| Formula | Symmetry | Functional | Result |
|---|---|---|---|
| MoCu$_{2}$ | I4/mmm | DFT (PBEsol) | softest optical mode frequency at q = 0 (negative if unstable) 157.0 1/cm |
| LiMg2NTe | P4/mmm | DFT (PBEsol) | softest optical mode frequency at q = 0 (negative if unstable) 141.9 1/cm; average lattice thermal conductivity at 300 K 5.952 W/m-K; lattice thermal conductivity perpendicular to the c axis at 300 K 6.822 W/m-K; c-axis lattice thermal conductivity at 300 K 4.213 W/m-K; direction-averaged lattice contribution to the thermal conductivity at 300 K with every element isotopically pure 6.212 W/m-K |